Computed values

SrCs2Cl4 (#55) | r2SCAN+rVV10 | computed least direct gap 5.39 eV
VAlNaO4 (#36) | r2SCAN | density 4.15 g/cm³ | energy above competing phases 78 meV/atom | cohesive energy 5.66 eV/atom
Ba6N3I2Cl (#164) | r2SCAN | net moment 0.00 μB/atom
calcite-type scandium borate, at 1.5 GPa | LDA | mean electron mass 1.38 m_e